DFT results

NaIn2Cl3 (space group Immm) by GGA-PBEsol -> CBM effective mass 0.41 mₑ
In5Al3P4Sb4 (space group R3m), +0.8% biaxial strain in the (0001) plane by r²SCAN -> lattice constant a 4.333 Å, lattice parameter c 84.06 Å, density 4.614 g/cm3, mean nearest-neighbour distance 2.566 Å, shortest bond length from In to its first coordination sphere 2.548 Å, distance from In to its farthest first-shell neighbor 2.836 Å
Ge2SeS (space group P21/m), Eu on Ge's site, site 2e at 0.11 0.25 0.37, in the growth that favours it most by r²SCAN+rVV10 with HSE06 band edges -> energy of defect formation with the Fermi level at the gap centre 0.51 eV
ScInAl (space group No. 187) by r²SCAN -> imaginary dielectric function ε<sub>2</sub> (interband only) at 0.5 eV 28, imaginary dielectric function ε<sub>2</sub> (interband only) at 0.75 eV 36, imaginary dielectric function ε<sub>2</sub> (interband only) at 1 eV 37, imaginary dielectric function ε<sub>2</sub> (interband only) at 1.25 eV 33, imaginary dielectric function ε<sub>2</sub> (interband only) at 1.5 eV 28, imaginary dielectric function ε<sub>2</sub> (interband only) at 2 eV 18
Cs<sub>2</sub>PtSe<sub>16</sub> (space group No. 117) by HSE -> theoretical minimum direct band gap 1.85 eV
ordered Cd<sub>0.75</sub>Zn<sub>0.25</sub>Te (space group No. 6) by r²SCAN -> m<sub>h</sub>* (harmonic average over directions) 0.268 mₑ
Ba3Ge2As4 (space group C2/c) by r²SCAN+rVV10 -> electron effective mass along [010] 0.30 mₑ, electron effective mass m<sub>e</sub>* at 11° from a 0.37 mₑ, electron mass 11° off the ab-plane normal 3.4 mₑ
Ca<sub>2</sub>ZnSbAs (space group No. 11) by HSE -> theoretical bandgap energy 0.89 eV
RbCrSe<sub>2</sub> (space group No. 166) by r²SCAN+rVV10 -> theoretical minimum direct band gap 1.57 eV
cubic ScS(100)/AuCu3-type TmIn<sub>3</sub>(110) interface, lattice match 2 by r²SCAN+rVV10 -> work of separation 1.20 J m⁻², shortest interatomic distance across the interface 2.67 Å, CPD -0.744 eV
Fm-3m Ir(110) on P31c Si3N4(10-10) by r²SCAN+rVV10 (remark: this method failed a lab check: work of separation) -> work of separation 3.06 J m⁻²
SrMgPd2Zn2 (space group P-3m1) by r²SCAN (remark: without LO-TO splitting) -> highest optical phonon frequency at Γ 241 cm-1